Q: What does r2SCAN shifted to the HSE06 gap + SOC give for trigonal Ta₂PbBa₃O₉ (P-3m1)?
A: The long-wavelength refractive index is 2.12, the electronic dielectric constant is 4.51, the optical constant n at 589 nm is 2.19, the Δn (long-wavelength limit) is 0.023, the birefringence at a wavelength of 589 nm is 0.031 and the Abbe number is 23.

Task: estimate the r2SCAN, against HSE06's band edges result for a Fe dopant on an Al site in chalcopyrite AlCuTe₂.
Answer: acceptor level above the VBM 0.79 eV and min(ET − EV, EC − ET) for the deepest defect level 0.79 eV